We ran r²SCAN on Sr₂ScOsO₆ (Cmc2₁) and found that its volume of the unit cell (40 atoms) is 511.6 Å³ and its volume per atom is 12.79 Å³.

We ran r²SCANh on Ca₂Pb₂ZrTi₃O₁₂ (P1) and found that its cell volume V is 245.2 Å³ and its number of formula units Z is 1.

When BiNbO4 (P-1) is calculated with r²SCAN, the cell volume V is 330.0 Å³ and the number of formula units Z is 4.

When B1 BaSe is calculated with r²SCAN, the unit cell volume (8 atoms) is 293.4 Å³ and the volume per atom is 36.68 Å³.

When RbAu (Pm3̄m) is calculated with r²SCAN, the unit cell volume (Z = 1) is 68.68 Å³.

We ran PBE on ilmenite-type LiNbO₃ (R3̄) and found that its unit cell volume (hexagonal axes, Z = 6) is 343.3 Å³.

We ran PBE on wurtzite InP (P6₃mc) and found that its unit-cell volume (Z = 2) is 106.8 Å³.

When MgBeSi₂As₄ (I4̄) is calculated with PBEsol, the unit-cell volume is 337.4 Å³ and the number of atoms in the cell is 16.

We ran r²SCAN on RbAg3Nb4O12 (C2/m) and found that its cell volume is 1200 Å³ and its number of atoms in the cell is 80.

We ran r²SCAN on SrSnO₃ (Cmcm) and found that its volume of the unit cell is 264.8 Å³ and its number of formula units Z is 4.

When Ca₂SrBr₆ (P6̄2m) is calculated with HSE06, the unit-cell volume (Z = 1) is 258.5 Å³.

We ran PBEsol on Sr₂IrGe (Amm2) and found that its volume of the conventional unit cell (Z = 2) is 217.8 Å³.

We ran r²SCAN on CaCuSnS₂ (P2₁/m) and found that its unit cell volume is 847.2 Å³ and its number of formula units Z is 8.

We ran r²SCAN+SOC on Zr₄CdGa (I422) and found that its volume of the unit cell (Z = 2) is 256.7 Å³ and its volume per atom is 21.40 Å³.

When BiSb₃Se₂Te₄ (Cm) is calculated with PBE+D3(BJ), the cell volume (20 atoms) is 604.2 Å³.

When ordered HgTe₀.₅S₀.₅ (R3̄m) is calculated with LDA, the unit cell volume (hexagonal axes) is 276.7 Å³, the number of atoms in the cell is 12 and the volume per atom is 23.05 Å³.

When Rb₂CuPdCl₆ (P2₁) is calculated with r²SCAN+rVV10, the unit-cell volume is 522.0 Å³ and the number of atoms in the cell is 20.

We ran SCAN on ordered Cs₀.₅K₀.₅ (Pm3̄m) and found that its cell volume V (2 atoms) is 193.3 Å³.

When CdBiP (I212121) is calculated with PET-OMAD-S (machine-learned potential), the unit-cell volume is 315.3 Å³, the number of atoms in the cell is 12 and the volume per atom is 26.27 Å³.

We ran LDA on SnTeSe₄ (C2/m) (remark: doubtful: it relaxed to a cell whose proportions differ from the given one's by over 8%) and found that its volume of the conventional unit cell (Z = 2) is 296.9 Å³ and its volume per atom is 24.74 Å³.

We ran r²SCAN+U on RbAgMnF7 (P-31c) and found that its unit cell volume is 277.0 Å³, its number of formula units Z is 2 and its volume per atom is 13.85 Å³.

We ran rev-vdW-DF2 on InGaAl3B3N8 (Pm) and found that its volume of the unit cell (Z = 1) is 151.2 Å³ and its volume per atom is 9.449 Å³.

We ran PET-OMat-S (machine-learned potential) on LiN₃ (C2/m) and found that its cell volume (Z = 2) is 88.94 Å³ and its volume per atom is 11.12 Å³.

When ordered GeS₁.₅Te₀.₅ (Pm) is calculated with HSE06+D3(BJ), the cell volume (6 atoms) is 124.9 Å³.